α-MnSe (Fm-3m) / r²SCAN+U / unit cell volume (8 atoms) 163.9 Å³
Ni3P (I4/m) / r2SCAN meta-GGA / unit cell volume 348.5 Å³ / number of formula units Z 8
Mn7AuN2 (P4/mmm) / r2SCAN meta-GGA / unit cell volume (Z = 1) 127.6 Å³
monoclinic Ga₂GeTe₄ (C2) / r²SCAN+rVV10 / unit cell volume (14 atoms) 443.7 Å³